| Crystal | Symmetry | Functional | Density of states at the Fermi level [per eV per atom] |
|---|---|---|---|
| Ca3Pt4Ga2 | No. 12 | r2SCAN | 0.40 |
| Heusler LiPd2Ge | Fm-3m | r2SCAN | 0.41 |
| Sc5Mg2Pd2Au | P4/mbm | r2SCAN | 0.57 |
| La3MgIn | No. 12 | r2SCAN | 0.75 |
| La2VIr4Si3 | No. 115 | r2SCAN | 0.44 |
| UPt2 | No. 63 | r2SCAN | 0.61 |
| SrIr2In3 | No. 63 | r2SCAN | 0.45 |
| PrCoGe2 | No. 63 | r2SCAN | 0.37 |
| TiSbSe4 | No. 12 | r2SCAN+rVV10 | 0.36 |
| Ca2PdAu3 | No. 25 | r2SCAN | 0.32 |
| Sc3Hf5N8 | No. 166 | r2SCAN | 0.23 |
| Ag4Au8Si | No. 25 | r2SCAN | 0.27 |